First-principles data

According to r2SCAN+U, a random alloy of Zn0.375Mg0.625V2O4 [I41/a] has a mean sizes of spin moments in atomic spheres (V) of 1.50 μB.
According to r2SCAN+U, tetragonal BiU₃O₄ [P4/mmm, no. 123] has a sizes of spin moments (with spin-orbit coupling, Bi) of 0.14 μB and a net spin moment (with spin-orbit coupling) of 7.04 μB per formula unit.
According to r2SCAN, orthorhombic Pd₅Au₆Bi [Immm, no. 71] has a formation energy of -0.10 eV per atom.
According to r2SCAN+rVV10, alpha-bismuth monoiodide [C2/m, no. 12] has a hole mass (along b) of 0.47 m_e, a hole mass (along a) of 0.47 m_e and a hole mass (normal to the ab plane) of 28 m_e.
According to r2SCAN, rhombohedral Zn₃HgS₂Se₂ [R3m, no. 160] has a hole mass (harmonic mean over directions) of 0.310 m_e.
According to HSE06, rhombohedral InSbS₃ [R3m, no. 160] has a calculated band gap of 1.31 eV.
According to r2SCAN, hexagonal aluminum [P6̄2m, no. 189] has an interband ε2 (3 eV) of 4.6 and an interband ε2 (5 eV) of 0.92.
According to r2SCAN, rhombohedral Y₃MgZn₄ (011̄8) [R3̄m, no. 166] (outermost layer Y, subsurface YMgZn₄) has a surface energy of 1.12 J/m².
At the r2SCAN level, rhombohedral ordered PdGa₀.₂₅Al₀.₇₅ [R3, no. 146] shows a calculated band gap of 0.00 eV.
According to r2SCAN+rVV10, P-3m1 ZrSe2(0001) on I-42d CuPN2(110) has a work of separation of 0.510 J/m², a shortest distance across of 2.45 Å and an interface dipole of 0.0552 eV.
According to r2SCAN, monoclinic Y₃CoTe [P2₁/m, no. 11] has a volume of 26.0 Å³ per atom.
According to r2SCAN with HSE06 band edges, a Cd-on-vanadium antisite defect in brannerite-type cadmium metavanadate [C2/m, no. 12] (under the most favorable growth conditions for the defect) has a formation energy with Fermi level in mid gap of 5.05 eV.
At the r2SCAN level, orthorhombic NbFeGa [Imma, no. 74] shows a calculated band gap of 0.00 eV.
At the r2SCAN + spin-orbit coupling level, BaAg2GeSe2S2 [C2] (remark: The undoped crystal's own electrons and holes change the coefficient by 10 μV/K or more up to 10¹⁸ per cm³ at 900 K, and the second set's often at heavier doping and lower temperature too. Those values hang on the gap, and on giving electrons and holes the same relaxation time. r2SCAN usually makes a gap too narrow. HSE06 gives these bands a gap of 1.29 eV) shows a undoped Seebeck coefficient (best conducting, 600 K) of -36 μV/K, a undoped Seebeck coefficient (best conducting, 900 K) of -24 μV/K, a undoped Seebeck coefficient (second, 600 K) of 29 μV/K, a undoped Seebeck coefficient (second, 900 K) of 28 μV/K, a undoped Seebeck coefficient (third, 600 K) of -242 μV/K and a undoped Seebeck coefficient (third, 900 K) of -169 μV/K.
According to r2SCAN+rVV10, triclinic C₄H₂N₃S₂ [P1̄, no. 2] has a distance to the next valence band of 0.04 eV.
According to r2SCAN, the (11-20) surface of VTa2NbC4 [R3m] (7.7 Å film) has a surface energy of 3.34 J/m².
According to PBEsol, monoclinic FeTi₂Si₂ [C2/m, no. 12] (-2% biaxial strain parallel to (001)) has a volume of 13.3 Å³ per atom.
According to r2SCAN, tetragonal Li₄OsO₅ [I4/m, no. 87] has an energy above hull of 17 meV/atom, a cohesive energy of 4.68 eV/atom, a density of 5.78 g/cm³ and a formation energy with spin-orbit coupling of -1.822 eV/atom.
At the r2SCAN level, tetragonal U₂IrC₂ [I4/mmm, no. 139] shows a mean Bader charge (U) of 1.87 e, a mean Bader charge (Ir) of -0.67 e and a mean Bader charge (C) of -1.53 e.
According to r2SCAN+rVV10, orthorhombic Nb₂Pd [Fmmm, no. 69] (-1% biaxial strain parallel to (100)) has a density of states within about 0.2 eV of the Fermi level of 0.660 states/eV per atom, a mean Fermi velocity of 5.302 10⁵ m/s, an energy relative to the unstrained cell of 1.725 meV/atom and a mean in-plane stress, positive in tension of -1.633 GPa.
According to r2SCAN+rVV10, orthorhombic TlGa₄I₅ [Immm, no. 71] has a mean Bader basin volume (Tl) of 31.9 Å³, a mean Bader basin volume (Ga) of 24.8 Å³ and a mean Bader basin volume (I) of 45.6 Å³.
At the r2SCAN+rVV10 level, orthorhombic Na₃PaSe₄ [Cmmm, no. 65] shows a nearest neighbours (Pa–Se) of 2.69 Å and a nearest neighbours (Na–Se) of 2.90 Å.
At the r2SCAN level, MgCo2O4 [P2/m] shows a lattice thermal conductivity in its best direction at 300 K by the Boltzmann equation in r2SCAN of 48.39 W/(m K) and a ratio of the lattice thermal conductivity to the linear expansion at 300 K in r2SCAN of 4.46 MW/m.
At the r2SCAN level, π-erbium orthoborate (for T = 300 K) shows a median free path (heat carriers) of 87 nm, a median speed (heat carriers) of 3.6 km/s and a median lifetime (heat carriers) of 22 ps.
According to r2SCAN, monoclinic Fe₆Ge₅ [C2/m, no. 12] (for T = 600 K) has a median free path (heat carriers) of 5.3 nm, a median speed (heat carriers) of 2.5 km/s and a median lifetime (heat carriers) of 1.9 ps.
According to HSE06, monoclinic LiGeSbO₅ [C2/c, no. 15] has a calculated band gap of 4.39 eV.
According to r2SCAN, cubic TiNbMn₂ [Fm3̄m, no. 225] has an interband ε2 (3 eV) of 31 and an interband ε2 (5 eV) of 16.
According to r2SCAN, monoclinic FeNi [C2/m, no. 12] has a width of hyperbolic range of 0.00 eV and a mean interband ε2 from 800 to 2500 nm of 26.
According to HSE06, Cs4SrF6 [R-3c] has a calculated band gap of 7.56 eV.
At the r2SCAN level, BaSrSi4 [C2221] shows a sunlight absorbed by an opaque piece of 50 %, a daylight through a 10 nm film of 16 %, a width of hyperbolic range of 0.00 eV and a mean interband ε2 from 800 to 2500 nm of 8.4.
At the r2SCAN level, rhombohedral NaZnInS₃ [R3m, no. 160] shows a magnetic moment of 0.00 μB per atom.
According to HSE06, tetragonal WSi₈ [I4/mmm, no. 139] has a formation energy of 0.48 eV per atom.